First-principles data

Crystal & Space group & Theory & Result \\
\hline
KIO$_{4}$ & I4$_{1}$/a, #88 & HSE06+D3 & volume of the unit cell (Z = 4) 401.3 Å³ \\
NiThBN & P4/nmm, #129 & r2SCAN & volume of the unit cell (Z = 2) 100.9 Å³ \\